Computed values

[r²SCAN] tetragonal Sc8CuC4 (space group I4/m, tetragonal): unit cell volume (Z = 2) = 437.3 Å³, volume per atom = 16.82 Å³
[GGA-PBEsol] tetragonal Ag2LiAsSe4 (space group I-4, tetragonal): conventional cell volume = 390.3 Å³, number of atoms in the cell = 16